Compound, Space group, Case, Method, Remark, Result, measured
Sr8ZnBi5, I-4, -, r2SCAN+rVV10, -, EFG Vzz (Zn) -6.53 ×10²¹ V/m²; Zn-site field-gradient asymmetry parameter 0.00; unsigned quadrupole coupling constant (QCC) of Zn 19.3 MHz; frequency of the uppermost Zn NQR line 5.78 MHz, -
a-La2Si2O7, -, Si vacancy, HSE06 hybrid DFT, this method failed its lab check; a learned potential made the glass, "standard deviation of the thermodynamic transition level ε(-2/-3) with respect to the VBM, over sites 0.21 eV; standard deviation of the thermodynamic transition level ε(-3/-4) with respect to the VBM, over sites 0.33 eV; standard deviation of the thermodynamic transition level ε(-2/-4) with respect to the VBM, over sites 0.24 eV", -
Sr2BaPbTe4, P2/m, -, HLE16, -, ⟨ε∞⟩ 6.032; long-wavelength index of refraction (isotropic average) 2.456, -
paraelectric hexagonal YMnO3, P63/mmc, -, HSE06 hybrid DFT, -, electronic dielectric constant 4.56; refractive index n 2.13; birefringence magnitude 0.016; normal-incidence reflectance below the band gap 0.131; electronic contribution to the polarizability 8.10 Å³ per formula unit, "YMnO3 (hexagonal, P63cm): refractive index 4 (far infrared, 15 to 50 cm-1, far-infrared transmission)"
SrB4O7, Pmn21, -, r2SCAN meta-GGA, signs depend on the cell's orientation, ionic contribution to the electro-optic coefficient r13 -0.43 pm/V; ionic contribution to the electro-optic coefficient r51 -0.19 pm/V; ionic contribution to the electro-optic coefficient r23 -0.23 pm/V; ionic contribution to the electro-optic coefficient r42 -0.07 pm/V; ionic contribution to the electro-optic coefficient r33 -0.49 pm/V, -
TmOI, P4/nmm, I vacancy, DD-RSH-CAM, 4f levels left out, trap level Et − Ev (0/1+) 3.86 eV; donor ionization energy (0/1+) 1.11 eV; acceptor ionization energy (1-/0) 4.44 eV; trap depth Ec − Et (1-/0) 0.54 eV, -
CeFeSi, P4/nmm, -, r2SCAN meta-GGA, -, reflectance (λ = 450 nm) 44 %; reflectance (λ = 550 nm) 46 %; reflectance (λ = 633 nm) 50 %; reflectance (λ = 650 nm) 51 %, -
K4H2S, I41/amd, -, r2SCAN+rVV10, -, formation enthalpy -0.68 eV atom⁻¹, -
Sr2CuGaO3S, P4/nmm, electron carriers, r2SCAN + SOC, -, Seebeck coefficient α for a doping density of 1e+18/cm³ at 300 K -346 μV K⁻¹; Seebeck coefficient α for a doping density of 1e+19/cm³ at 300 K -163 μV K⁻¹; Seebeck coefficient α for a doping density of 1e+20/cm³ at 300 K -45 μV K⁻¹, -
NbTeSeI2, C2/m, "sheet, 2 layers", r2SCAN+D3(BJ), -, energy of cleavage 0.27 J m-2, -
MgFe4Rh5, P4/mmm, -, r2SCAN meta-GGA, -, unscreened plasma energy of the conduction electrons 4.68 eV; lowest unscreened intraband plasma energy over electric-field directions 3.52 eV; solar absorptance αs (opaque) 41 %; fraction of daylight transmitted by a 10-nm-thick film 14 %; width of the hyperbolic frequency range 0.00 eV; average interband ε₂ between 800 and 2500 nm 24, -
Ba3In9Sn2, Immm, -, r2SCAN meta-GGA, -, formation enthalpy -0.47 eV atom⁻¹, -
beta-NaLiSO4, P31c, -, r2SCAN meta-GGA, -, "maximum thickness-shear electromechanical coupling coefficient k² 0.7 %; largest thin-film piezoelectric coefficient e31,f 0.13 C/m²; highest figure of merit for piezoelectric energy harvesting 0.3 GPa", -
SrCuF6, P-1, -, r2SCAN and HSE06, -, electronic dielectric constant 3.50; ionic part of the relative permittivity 6.45; refractive index n 1.87; birefringence magnitude 0.247; normal-incidence reflectance below the band gap 0.092; electronic contribution to the polarizability 10.5 Å³ per formula unit, -
Mg3VIr4, P4/mmm, -, r2SCAN meta-GGA, -, V 3d contribution to N(EF) in states per eV per V atom 0.51; Ir 5d contribution to N(EF) in states per eV per Ir atom 0.23, -
Rb2Sr(SeO3)2, R-3m, -, r2SCAN meta-GGA, -, formation energy relative to the convex hull 8 meV/atom; cohesive energy of the solid 4.09 eV atom⁻¹; theoretical density 4.10 g/cc, -
TiTaMnFe, F-43m, -, r2SCAN meta-GGA, -, elastic stiffness constant C11 463 GPa; elastic stiffness constant C12 114 GPa; elastic stiffness constant C44 93.7 GPa, -
Hf6ON2, P-31m, -, r2SCAN meta-GGA, -, wavelength of the reflectance dip 700 nm; R at the reflectance dip 36 %, -
rutile-type RuO2, -, -, r2SCAN meta-GGA, -, modulus of rigidity (G) 109 GPa; Young's modulus E 288 GPa, -
Ca3Ga2Ge2, C2/m, -, r2SCAN meta-GGA, -, interband part of Im ε(ω) at a photon energy of 0.5 eV 9.3; interband part of Im ε(ω) at a photon energy of 0.75 eV 11; interband part of Im ε(ω) at a photon energy of 1 eV 12; interband part of Im ε(ω) at a photon energy of 1.25 eV 11; interband part of Im ε(ω) at a photon energy of 1.5 eV 13; interband part of Im ε(ω) at a photon energy of 2 eV 16, -
YAg3Sc2S6, C2/m, -, r2SCAN meta-GGA, -, effective electron mass at 23° to the [101] direction 0.95 m₀; electron effective mass me* along the b direction 1.6 m₀; effective electron mass at 6° to the [10−1] direction 4.9 m₀, -
Rb3LaAc2Se6, C2/m, -, r2SCAN+rVV10, -, average net Bader charge per Rb atom 0.79 e; average net Bader charge per La atom 1.87 e; average net Bader charge per Ac atom 2.00 e; average net Bader charge per Se atom -1.38 e, -
Ba2Ge, Pnma, "(001) face, top layer Ba, then Ge, from the bulk band edges", r2SCAN meta-GGA, -, surface EA 1.77 eV, -
MgLaNi2Sb2, P-3m1, -, PBEsol+DMFT, -, largest persistent d-electron local moment in the paramagnet 0.070 μ_B; max. instantaneous d moment 0.911 μ_B; effective mass enhancement 1.216, -
RbTlI2, P4/mmm, -, r2SCAN shifted to the HSE06 gap + SOC, -, refractive index n (λ → ∞) 2.24; electronic dielectric constant 5.00; refractive index at 589 nm 2.43; double refraction at long wavelengths 0.009; birefringence at a wavelength of 589 nm 0.037; direct-transition absorption onset at α = 1 × 10⁴ cm⁻¹ 2.55 eV, -
Ag2TiTe3, C2/m, -, r2SCAN+rVV10, -, elastic stiffness constant C46 1.0 GPa, -
CuI3, P2/c, -, r2SCAN+rVV10, -, sliding barrier ΔE_slide 3.90 meV Å⁻², -
Ag6CuF12, R-3, -, HSE06 hybrid DFT, -, theoretical min. direct gap 0.17 eV, -
Rh2PtGe4, C2/m, -, r2SCAN meta-GGA, -, interband part of Im ε(ω) at a photon energy of 0.5 eV 31; interband part of Im ε(ω) at a photon energy of 0.75 eV 30; interband part of Im ε(ω) at a photon energy of 1 eV 22; interband part of Im ε(ω) at a photon energy of 1.25 eV 20; interband part of Im ε(ω) at a photon energy of 1.5 eV 24; interband part of Im ε(ω) at a photon energy of 2 eV 20, -
α-spodumene (LiAlSi2O6), -, "Li vacancy, defect formation energy minimized over growth conditions", r2SCAN with HSE06 band edges, further charges may be stable, E_form (EF at midgap) -0.42 eV, -
CaGaAlS4, Cmcm, -, r2SCAN meta-GGA, -, electron band mass 0.51 m₀, -
KPrSiSe4, P21, -, r2SCAN+rVV10, -, elastic stiffness constant C44 10.6 GPa; elastic stiffness constant C55 14.1 GPa; elastic stiffness constant C66 14.0 GPa; elastic stiffness constant C15 -9.6 GPa; elastic stiffness constant C25 0.7 GPa; elastic stiffness constant C35 1.8 GPa, -